Calculated properties

Within PBEsol, rhombohedral AlIrFe6 in R-3m, rhombohedral is found to have a unit cell volume (hexagonal axes) of 283.6 Å³, a number of atoms in the cell of 24 and a volume per atom of 11.82 Å³.
tetragonal Al2RhMo5 in P-4m2, tetragonal was studied in PET-OMAD-S (machine-learned potential), where its unit cell volume (Z = 1) equals 118.0 Å³ and its volume per atom equals 14.75 Å³.
Within SCAN+rVV10, MgHgSe2 in Pmn21 is found to have a volume of the conventional unit cell (8 atoms) of 202.0 Å³ and a volume per atom of 25.26 Å³.
Within PBEsol, ω-Ta is found to have a volume of the conventional unit cell of 54.01 Å³, a number of atoms in the cell of 3 and a volume per atom of 18.00 Å³.
monoclinic V3Mg3CuNaO12 in C2/c, monoclinic was studied in r2SCAN+U, where its unit cell volume equals 955.2 Å³, its number of atoms in the cell equals 80 and its volume per atom equals 11.94 Å³.
Within HSE06, Mg2Hg3Zn2Se7 in R3m is found to have a cell volume V (hexagonal axes, Z = 3) of 1123 Å³ and a volume per atom of 26.74 Å³.
Within r²SCAN, rhombohedral Sn2Li5 in R-3m, rhombohedral is found to have a cell volume V (hexagonal axes) of 378.8 Å³, a number of formula units Z of 3 and a volume per atom of 18.04 Å³.
Within r2SCAN+U, MgCoGe2O6 in P-1 is found to have a unit cell volume of 219.6 Å³ and a number of atoms in the cell of 20.
Within PBEsol, Ge is found to have a unit-cell volume (8 atoms) of 182.7 Å³.
Within PBEsol, In2PdClBr3 in Amm2 is found to have a unit cell volume (Z = 2) of 435.6 Å³ and a volume per atom of 31.11 Å³.
Within r²SCAN, Cs2La2Bi2Se in I4/mmm is found to have a cell volume V (Z = 2) of 648.6 Å³.
tetragonal Nb4Si3 in I4/mmm, tetragonal was studied in r²SCAN, where its conventional cell volume equals 224.1 Å³ and its number of atoms in the cell equals 14.
Within r2SCANh, orthorhombic SnGeP4 in Pnma, orthorhombic is found to have a unit cell volume of 581.3 Å³ and a number of formula units Z of 4.
CsVI3 in P63/mmc was studied in r2SCAN+rVV10, where its unit cell volume (Z = 2) equals 380.5 Å³.
Within r2SCAN+U, tetragonal Ge2VO6 in P4_2/mnm, tetragonal is found to have a cell volume V of 170.6 Å³, a number of formula units Z of 2 and a volume per atom of 9.480 Å³.
Within r2SCAN+rVV10, trigonal Sc2SbTe5 in P-3m1, trigonal is found to have a conventional cell volume of 1501 Å³ and a number of formula units Z of 6.
Within r2SCAN+rVV10, Ba2YUS6 in P21/c is found to have a cell volume of 545.0 Å³ and a number of formula units Z of 2.
Within r²SCAN, zinc-blende BeSe is found to have a cell volume of 138.0 Å³, a number of formula units Z of 4 and a volume per atom of 17.25 Å³.
tetragonal WSrS4 in I4_1/a, tetragonal was studied in r2SCAN+SOC, where its unit cell volume equals 634.6 Å³ and its number of atoms in the cell equals 24.
Within r²SCAN, tetragonal Co4Mn2SiGe in P4/mmm, tetragonal is found to have a cell volume V of 89.50 Å³ and a number of formula units Z of 1.
hexagonal BeHfC in P6_3/mmc, hexagonal was studied in r²SCAN, where its unit cell volume equals 60.00 Å³ and its number of atoms in the cell equals 6.
Within r²SCAN, orthorhombic GaNb4C2 in Cmcm, orthorhombic is found to have a unit cell volume of 390.6 Å³, a number of formula units Z of 4 and a volume per atom of 13.95 Å³.
trigonal Pd5Pt3Si4 in P3m1, trigonal was studied in MACE-MPA-0 (machine-learned potential), where its unit cell volume equals 184.6 Å³, its number of formula units Z equals 1 and its volume per atom equals 15.38 Å³.
rhombohedral Zn9Zr2Y in R-3m, rhombohedral was studied in r²SCAN, where its cell volume (hexagonal axes) equals 594.4 Å³, its number of formula units Z equals 3 and its volume per atom equals 16.51 Å³.
tetragonal Zr4P4S in I4/m, tetragonal was studied in r²SCAN, where its unit cell volume (Z = 2) equals 360.2 Å³.
cubic AgRbF3 in Pm-3m, cubic was studied in LDA, where its unit-cell volume (5 atoms) equals 77.14 Å³.
Within MACE-MPA-0 (machine-learned potential), monoclinic IrTi7Si8 in Pm, monoclinic is found to have a cell volume V of 232.1 Å³ and a number of formula units Z of 1.
Within PET-OMat-S (machine-learned potential), tetragonal GaNi2Mn in P4/mmm, tetragonal (remark: not the ground state) is found to have a volume of the conventional unit cell of 48.97 Å³ and a number of formula units Z of 1.
Within r²SCAN, Ir6BeSn5B in P-6 is found to have a conventional cell volume (13 atoms) of 218.1 Å³.
orthorhombic ZnSr2P2 in Ibam, orthorhombic was studied in r²SCAN, where its cell volume (Z = 4) equals 501.4 Å³.
Within r2SCAN+D3(BJ), rhombohedral In3P2 in R-3m, rhombohedral is found to have a unit cell volume (hexagonal axes, Z = 3) of 329.9 Å³.
K2TaNbO6 in Pmm2 was studied in r²SCAN, where its unit cell volume (10 atoms) equals 128.5 Å³.